First-principles data

Within r²SCAN, a dilute Fe solute in AlTi4N3 in P63/mmc (remark: it replaces Al; with a chemical potential of -0.69 eV for the replaced atom) is found to have an enthalpy of dissolution of the solute from its elemental form of 0.94 eV.
Within r²SCAN, germanium dissolved at low concentration in β-NiAl (remark: it replaces Al; with a chemical potential of -1.14 eV for the replaced atom) is found to have an enthalpy of dissolution of the solute from its elemental form of 0.03 eV.
Within r²SCAN, silicon dissolved at low concentration in ScRh<sub>6</sub>P<sub>4</sub> in P-6 (remark: it replaces P; with a chemical potential of -0.93 eV for the replaced atom) is found to have an enthalpy of dissolution of the solute from its elemental form of -1.43 eV.
Within r²SCAN, arsenic dissolved at low concentration in orthorhombic Ni<sub>2</sub>Ge (remark: it replaces Ge; with a chemical potential of -0.4 eV for the replaced atom) is found to have an enthalpy of dissolution of the solute from its elemental form of -0.07 eV.
Within r²SCAN, palladium dissolved at low concentration in Nb<sub>3</sub>Al<sub>2</sub>C in P4<sub>1</sub>32 (remark: it replaces Al; with a chemical potential of -0.69 eV for the replaced atom) is found to have an enthalpy of dissolution of the solute from its elemental form of -1.14 eV.
Within r²SCAN, a dilute Rh solute in TaW in Fd-3m (remark: it replaces W; with a chemical potential of -0.18 eV for the replaced atom) is found to have an enthalpy of dissolution of the solute from its elemental form of -0.70 eV.
Silver dissolved at low concentration in Hf<sub>2</sub>TiN<sub>2</sub> in C2/m was studied in r²SCAN (remark: it replaces Ti; with a chemical potential of -0.54 eV for the replaced atom), where its enthalpy of dissolution of the solute from its elemental form equals 2.67 eV.
Within r²SCAN, cobalt dissolved at low concentration in Pd<sub>4</sub>S in P-42<sub>1</sub>c (remark: it replaces Pd; with a chemical potential of -0.01 eV for the replaced atom) is found to have an enthalpy of dissolution of the solute from its elemental form of 0.48 eV.